{"formula": "Cu2BaO3", "sg": "Cmmm, #65", "xc": "r2SCAN meta-GGA", "mean linear thermal expansion (100 K) [ppm/K]": 6.5, "mean linear thermal expansion (200 K) [ppm/K]": 10.1, "mean linear thermal expansion (300 K) [ppm/K]": 11.5, "mean linear thermal expansion (400 K) [ppm/K]": 12.2, "mean linear thermal expansion (500 K) [ppm/K]": 12.5, "mean linear thermal expansion (700 K) [ppm/K]": 12.9}
{"formula": "Mo2Ca3O7", "sg": "Cc, #9", "xc": "r2SCAN+U", "mean linear thermal expansion (1000 K) [ppm/K]": 9.4}
{"formula": "Cr2BaO4", "sg": "Pmmn, #59", "xc": "r2SCAN+U", "mean linear thermal expansion (1000 K) [ppm/K]": 8.4, "mean linear thermal expansion (1300 K) [ppm/K]": 8.5}
{"formula": "InAl3Sb4", "sg": "P-43m", "xc": "r2SCAN+rVV10", "mean linear thermal expansion (1000 K) [ppm/K]": 5.4, "mean linear thermal expansion (1300 K) [ppm/K]": 5.5}